Simulation summary

Crystal & Symmetry & Theory & Result \\
\hline
YRhWO6 & P-1 & DFT (r2SCAN) & unit cell volume (18 atoms) 220.1 Å³ \\
zincblende hafnium monocarbide & F-43m & DFT (r2SCAN) & unit cell volume 126.6 Å³; number of atoms in the cell 8; volume per atom 15.82 Å³ \\
BiSbO4 & Pnna & hybrid DFT (HSE06) & conventional cell volume 322.1 Å³; number of formula units Z 4; volume per atom 13.42 Å³ \\
Cs4Zr5O12 & P63/mmc & r²SCAN+rVV10 & conventional cell volume (Z = 2) 716.9 Å³ \\
LaY3O4F4 & I4mm & SCAN+rVV10 & cell volume 332.7 Å³; number of atoms in the cell 24 \\
C10H4N2S2 & P-1 & rVV10 & volume of the conventional unit cell (Z = 1) 221.3 Å³ \\
SrMgS2O8 & R-3 & MACE-MPA-0 (machine-learned potential) & conventional cell volume (hexagonal axes) 442.3 Å³; number of formula units Z 3; volume per atom 12.29 Å³ \\
W4As3Te2I3 & Pm & PBE+D3(BJ) & unit cell volume (Z = 1) 274.9 Å³ \\
Pd5Ge2 & C2/c & DFT (r2SCAN) & unit-cell volume 430.1 Å³; number of atoms in the cell 28 \\
barium titanium oxide (BaTiO3) & P6_3/mmc & DFT (r2SCAN) & unit cell volume 146.9 Å³; number of atoms in the cell 10 \\
HfTa3Nb4 & Cmmm & DFT (r2SCAN) & volume of the unit cell (16 atoms) 295.6 Å³; volume per atom 18.47 Å³ \\
CdIn4As4Se & R3m & DFT (PBEsol) & unit cell volume (hexagonal axes, Z = 3) 846.3 Å³; volume per atom 28.21 Å³ \\
InBNSb & P3m1 & vdW-DF-C09 & cell volume V 70.11 Å³; number of formula units Z 1; volume per atom 17.53 Å³ \\
Ta2NbSi6 & C222 & DFT (PBE) & volume of the unit cell 264.9 Å³; number of formula units Z 2; volume per atom 14.72 Å³ \\
GeSi5 & P3m1 & PET-OMAD-S (machine-learned potential) & conventional cell volume (Z = 1) 122.5 Å³ \\
ScAu4 & I4/m & hybrid DFT (HSE06) & cell volume 177.3 Å³; number of formula units Z 2; volume per atom 17.73 Å³ \\
Sr2HfTiO6 & P4mm & DFT (PBEsol) & volume of the conventional unit cell (10 atoms) 128.6 Å³ \\
Be2Si2As3P & C2 & DFT (r2SCAN) & unit cell volume 293.4 Å³; number of formula units Z 2 \\
La4InGa2 & R-3m & PET-OMat-S (machine-learned potential) & volume of the conventional unit cell (hexagonal axes, Z = 3) 639.2 Å³ \\
diyttrium carbide electride & - & SevenNet-l3i5 (machine-learned potential) & cell volume (hexagonal axes) 208.2 Å³; number of formula units Z 3 \\
LiNbO3-type gallium ferrite & - & hybrid DFT (HSE06) & unit cell volume (hexagonal axes) 295.8 Å³; number of atoms in the cell 30; volume per atom 9.860 Å³ \\
mercuric sulfide (HgS) & P3_121 & LAK & conventional cell volume (Z = 3) 140.1 Å³; volume per atom 23.36 Å³ \\
ZnGePAs & R3m & optB86b-vdW & cell volume V (hexagonal axes) 260.8 Å³; number of formula units Z 3; volume per atom 21.73 Å³ \\
PbCd2S3 & Imm2 & MS1 & volume of the unit cell 345.8 Å³; number of formula units Z 2 \\